Simulation summary

compound; symmetry; case; functional; remark; result
SrPd5Sn2; Immm; -; r2SCAN meta-GGA; -; "permittivity at 633 nm (ε1) -7.6; permittivity at 633 nm (ε2) 18"
tetragonal CsTcP; P4/nmm, No. 129; -; HSE06 hybrid DFT; -; sizes of the largest moments within atomic spheres (Tc) 0.80 μB
tetragonal Sc8GaC4; I4/m, No. 87; -; r2SCAN meta-GGA; -; "states at the Fermi level per eV per atom of its element (Sc 3d) 0.78; states at the Fermi level per eV per atom of its element (Ga 4s) 0.027; states at the Fermi level per eV per atom of its element (Ga 4p) 0.23; states at the Fermi level per eV per atom of its element (C 2p) 0.060"
tetragonal C7H9N; P43, No. 78; -; r2SCAN+rVV10; -; volume 8.4 Å³ per atom
tetragonal TbRhSi3; I4mm, No. 107; -; HSE06 hybrid DFT; -; "undoped conductivity over relaxation time (300 K) 450 ×10¹⁸ per Ω m s; undoped conductivity over relaxation time (600 K) 450 ×10¹⁸ per Ω m s; undoped conductivity over relaxation time (900 K) 450 ×10¹⁸ per Ω m s"
monoclinic C16H17NSi; P21/m, No. 11; -; r2SCAN+rVV10; -; "energy above hull 168 meV/atom; cohesive energy 4.99 eV/atom; density 1.29 g/cm³"
triclinic PdTeI2; P-1, No. 2; -; HSE06 + SOC; -; "undoped carriers of each sign (300 K) 1.7e+15 per cm³; undoped carriers of each sign (600 K) 5.7e+17 per cm³; undoped carriers of each sign (900 K) 5.9e+18 per cm³"
Na2LuMoO4(PO4); Ibca; Ho on Na's site; r2SCAN with HSE06 band edges; "further charges may be stable; 4f levels left out"; "transition level above valence band (+2/+1) 4.28 eV; transition level below conduction band (+2/+1) 1.44 eV; transition level above valence band (+1/0) 4.84 eV; transition level below conduction band (+1/0) 0.87 eV"
monoclinic Bi2GeSe5; P21/m, No. 11; -; r2SCAN+rVV10; -; "density 6.57 g/cm³; energy above competing phases 40 meV/atom; cohesive energy 3.18 eV/atom; states at Fermi level 0.02 per eV per atom"
La4NiAl3O12; I4/mmm; -; r2SCAN+U; -; "field gradient Vzz (La) 1.03 ×10²¹ V/m²; field gradient's asymmetry (La) 0.22; quadrupole coupling size (La) 5.11 MHz; highest NQR line (La) 1.09 MHz; field gradient Vzz (Ni) 11.7 ×10²¹ V/m²; field gradient's asymmetry (Ni) 0.00"
La2NiIn; P4/mmm; -; r2SCAN meta-GGA; -; "interband ε2 (0.5 eV) 35; interband ε2 (0.75 eV) 35; interband ε2 (1 eV) 36; interband ε2 (1.25 eV) 29; interband ε2 (1.5 eV) 23; interband ε2 (2 eV) 24"
tetragonal La2PdCu3Al4; P-4m2, No. 115; -; r2SCAN meta-GGA; metallic, and in good metals electrons carry most of the heat; "bulk over shear modulus 2.88; longitudinal sound speed 4.70 km/s; transverse sound speed 2.29 km/s; mean sound speed 2.57 km/s; Debye temperature 287 K; minimum lattice thermal conductivity 0.73 W/(m K)"
orthorhombic Hf3Cu2Al3; Cmcm, No. 63; -; r2SCAN meta-GGA; -; states at the Fermi level 0.62 per eV per atom
tetragonal Li2SrSiS4; I-42m, No. 121; -; r2SCAN meta-GGA; -; "mean Bader charge (Li) 0.89 e; mean Bader charge (Sr) 1.57 e; mean Bader charge (Si) 2.72 e; mean Bader charge (S) -1.52 e"
orthorhombic Y7CoSe5; Cmc21, No. 36; -; r2SCAN meta-GGA; -; net moment 0.00 μB per atom
CoNiGe2; Pmc21; -; r2SCAN meta-GGA; -; "plasma frequency 2.64 eV; rms Fermi velocity 3.95 ×10⁵ m/s; resistivity times mean free path 31.7 ×10⁻¹⁶ Ω m²; lowest plasma frequency 1.95 eV; highest plasma frequency 3.57 eV; resistivity times mean free path along best axis 18.7 ×10⁻¹⁶ Ω m²"